PBE run on Lu₃Se₄Cl (Cc) finished: formation energy = -1.82 eV per atom
r2SCAN+U run on CsWCl5 (P4/m) finished: formation energy = -1.37 eV per atom